NbNi$_4$Ga in No. 12 by r²SCAN → unit cell volume 146.1 Å³, number of formula units Z 2, volume per atom 12.17 Å³
In2Ga4PSb5 in Pm by PBE → unit cell volume (12 atoms) 364.4 Å³, volume per atom 30.37 Å³
NaBaPdH$_3$ in No. 194 by MACE-MPA-0 (machine-learned potential) → unit cell volume (Z = 2) 196.7 Å³
ScIr$_2$In in No. 225 by AM05+SOC → unit cell volume (Z = 4) 259.6 Å³, volume per atom 16.22 Å³
CdSc$_2$ZrO in No. 123 by LDA → unit cell volume (5 atoms) 82.83 Å³
SbInO3 in Pnma by PBEsol → unit cell volume (20 atoms) 265.9 Å³
Ga$_3$Al$_3$As$_3$SbP$_2$ in No. 157 by r²SCAN → unit cell volume 274.1 Å³, number of formula units Z 1, volume per atom 22.84 Å³
Hf$_4$CO$_3$ in No. 221 by MS0 → unit cell volume (8 atoms) 93.26 Å³, volume per atom 11.66 Å³
LaCr$_{12}$B$_6$ in No. 12 by r²SCAN → unit cell volume 411.2 Å³, number of formula units Z 2
TaVO5 in Pnma by r²SCAN → unit cell volume (28 atoms) 460.3 Å³
BaBeSi in P4/nmm by r²SCAN → unit cell volume (6 atoms) 164.3 Å³
Ta in Im-3m by LDA → unit cell volume (2 atoms) 34.18 Å³
Heusler Rh$_2$MnGe by revPBE → unit cell volume 226.7 Å³, number of atoms in the cell 16, volume per atom 14.17 Å³
CrVBO7 in P2_1, no. 4 by PBE → unit cell volume (20 atoms) 320.6 Å³
RbCeSe$_2$ in No. 166 by CHGNet 0.3.0 (machine-learned potential) → unit cell volume (hexagonal axes) 402.0 Å³, number of formula units Z 3
Bi2SSe2 in Pnma by SevenNet-l3i5 (machine-learned potential) → unit cell volume (20 atoms) 567.7 Å³